DFT results

With vdW-DF3-opt1, we obtain for KVBr4Cl2 [I-4m2] a unit-cell volume (16 atoms) of 458.9 Å³.
With r²SCAN+U, we obtain for PbNiO3 [P63/mmc] a cell volume of 122.0 Å³, a number of atoms in the cell of 10 and a volume per atom of 12.20 Å³.
With LDA, we obtain for orthorhombic CaSnO₃ (calcium stannate) [Amm2, #38] a cell volume of 129.1 Å³ and a number of formula units Z of 2.
With PBEsol, we obtain for orthorhombic W₂Ru₃Ir₃ [Amm2, #38] a cell volume (Z = 2) of 224.8 Å³.
With EAM (force field), we obtain for monoclinic TiMoW₄PtAl [Pm, #6] a unit-cell volume of 134.0 Å³ and a number of atoms in the cell of 8.
Calculations on CsRb2NbSe3Te [Cm] with LDA yield a unit-cell volume of 566.9 Å³ and a number of atoms in the cell of 16.
Calculations on RbPaCl6 [R-3] with r²SCAN+rVV10 yield a unit cell volume (hexagonal axes, Z = 3) of 707.5 Å³.
With vdW-DF3-opt2, we obtain for iseite (Mn₂Mo₃O₈) a conventional cell volume of 293.8 Å³ and a number of atoms in the cell of 26.